When Zn3Cu2 (Imma) is calculated with r2SCAN, the ⟨q_Bader⟩(Cu) is -0.20 e and the ⟨q_Bader⟩(Zn) is 0.14 e.